DFT results

According to r2SCAN+rVV10, ZnInGaTe4 [I-4] has a highest lattice vibrational frequency of 217 cm⁻¹, a highest longitudinal-optic mode frequency at the Brillouin zone centre of 217 cm⁻¹, an average phonon wavenumber of 120 cm⁻¹, a Debye temperature ΘD based on the mean phonon frequency ⟨ω⟩ of 231 K, a largest phonon band gap of 17 cm⁻¹ and a zero-point energy (ZPE) of 22.3 meV/atom.

According to r2SCAN, wolframite-type magnesium tungstate [No. 13] has a highest lattice vibrational frequency of 929 cm⁻¹, a highest longitudinal-optic mode frequency at the Brillouin zone centre of 924 cm⁻¹, an average phonon wavenumber of 410 cm⁻¹, a Debye temperature ΘD based on the mean phonon frequency ⟨ω⟩ of 786 K, a largest phonon band gap of 0 cm⁻¹ and a zero-point energy (ZPE) of 76.2 meV/atom.

At the r2SCAN+U level, LaMn₂O₅ [No. 55] shows a highest lattice vibrational frequency of 692 cm⁻¹, a highest longitudinal-optic mode frequency at the Brillouin zone centre of 674 cm⁻¹, an average phonon wavenumber of 369 cm⁻¹, a Debye temperature ΘD based on the mean phonon frequency ⟨ω⟩ of 708 K, a largest phonon band gap of 0 cm⁻¹ and a zero-point energy (ZPE) of 68.7 meV/atom.

According to r2SCAN, La₂S₆ScY [No. 14] has a highest lattice vibrational frequency of 372 cm⁻¹, a highest longitudinal-optic mode frequency at the Brillouin zone centre of 372 cm⁻¹, an average phonon wavenumber of 187 cm⁻¹, a Debye temperature ΘD based on the mean phonon frequency ⟨ω⟩ of 359 K, a largest phonon band gap of 20 cm⁻¹ and a zero-point energy (ZPE) of 34.8 meV/atom.

At the r2SCAN level, BiAuO3 [Pbcm] shows a highest lattice vibrational frequency of 662 cm⁻¹, an average phonon wavenumber of 291 cm⁻¹, a Debye temperature ΘD based on the mean phonon frequency ⟨ω⟩ of 558 K, a largest phonon band gap of 41 cm⁻¹, a zero-point energy (ZPE) of 54.1 meV/atom and a constant-volume specific heat capacity at 298 K of 0.225 kJ/(kg K).

At the r2SCAN level, potassium dimolybdate [No. 2] shows a highest lattice vibrational frequency of 962 cm⁻¹, a highest longitudinal-optic mode frequency at the Brillouin zone centre of 958 cm⁻¹, an average phonon wavenumber of 350 cm⁻¹, a Debye temperature ΘD based on the mean phonon frequency ⟨ω⟩ of 672 K, a largest phonon band gap of 165 cm⁻¹ and a zero-point energy (ZPE) of 65.2 meV/atom.

At the r2SCAN level, Ba₃O₆Ru [No. 12] (remark: has imaginary modes; may be too low, without LO-TO splitting) shows a highest lattice vibrational frequency of 704 cm⁻¹.

At the r2SCAN level, Ca₂F₈Si [No. 12] shows a highest lattice vibrational frequency of 906 cm⁻¹, a highest longitudinal-optic mode frequency at the Brillouin zone centre of 906 cm⁻¹, an average phonon wavenumber of 337 cm⁻¹, a Debye temperature ΘD based on the mean phonon frequency ⟨ω⟩ of 646 K, a largest phonon band gap of 90 cm⁻¹ and a zero-point energy (ZPE) of 62.6 meV/atom.

According to r2SCAN+U, Ba3CrNb2O9 [P-3m1] (remark: may be too low, without LO-TO splitting) has a highest lattice vibrational frequency of 731 cm⁻¹.

According to r2SCAN, SeTi₃ [No. 63] has a highest lattice vibrational frequency of 309 cm⁻¹, an average phonon wavenumber of 212 cm⁻¹, a Debye temperature ΘD based on the mean phonon frequency ⟨ω⟩ of 407 K, a largest phonon band gap of 0 cm⁻¹, a zero-point energy (ZPE) of 39.5 meV/atom and a constant-volume specific heat capacity at 298 K of 0.408 kJ/(kg K).

According to r2SCAN+U, CaFe₂O₁₂Si₄ [No. 5] has a highest lattice vibrational frequency of 1151 cm⁻¹, a highest longitudinal-optic mode frequency at the Brillouin zone centre of 1151 cm⁻¹, an average phonon wavenumber of 486 cm⁻¹, a Debye temperature ΘD based on the mean phonon frequency ⟨ω⟩ of 933 K, a largest phonon band gap of 92 cm⁻¹ and a zero-point energy (ZPE) of 90.4 meV/atom.

At the r2SCAN+U level, GeNi₄O₈Ti [No. 216] shows a highest lattice vibrational frequency of 787 cm⁻¹, an average phonon wavenumber of 377 cm⁻¹, a Debye temperature ΘD based on the mean phonon frequency ⟨ω⟩ of 723 K, a largest phonon band gap of 132 cm⁻¹, a zero-point energy (ZPE) of 70.1 meV/atom and a constant-volume specific heat capacity at 298 K of 0.543 kJ/(kg K).

At the r2SCAN level, AgAu₂O₄ [No. 88] (remark: may be too low, without LO-TO splitting) shows a highest lattice vibrational frequency of 638 cm⁻¹.

According to r2SCAN+rVV10, CoTeSe2 [P21/m] has a highest lattice vibrational frequency of 269 cm⁻¹, an average phonon wavenumber of 150 cm⁻¹, a Debye temperature ΘD based on the mean phonon frequency ⟨ω⟩ of 288 K, a largest phonon band gap of 18 cm⁻¹, a zero-point energy (ZPE) of 27.9 meV/atom and a constant-volume specific heat capacity at 298 K of 0.275 kJ/(kg K).

At the r2SCAN level, Zn2SnGeP4 [I-4] shows a highest lattice vibrational frequency of 381 cm⁻¹, a highest longitudinal-optic mode frequency at the Brillouin zone centre of 381 cm⁻¹, an average phonon wavenumber of 232 cm⁻¹, a Debye temperature ΘD based on the mean phonon frequency ⟨ω⟩ of 445 K, a largest phonon band gap of 75 cm⁻¹ and a zero-point energy (ZPE) of 43.2 meV/atom.

At the r2SCAN level, F₈GeSr₂ [No. 12] shows a highest lattice vibrational frequency of 717 cm⁻¹ and a highest longitudinal-optic mode frequency at the Brillouin zone centre of 717 cm⁻¹.